Calculated properties

## YZr3Al8 [R3m]
r2SCAN results
mean Bader basin volume (Y): 15.9 Å³
mean Bader basin volume (Zr): 18.0 Å³
mean Bader basin volume (Al): 18.6 Å³

## Sm6Co2In [Immm]
r2SCAN results
electrons per atom (filled shells, In 5p): 2.4
band centre from the Fermi level (filled shells, In 5p): -1.56 eV